DFT results

Q: What does HSEsol give for CsPaSe3 [Cmcm]?
A: The unit cell volume is 656.2 Å³ and the number of formula units Z is 4.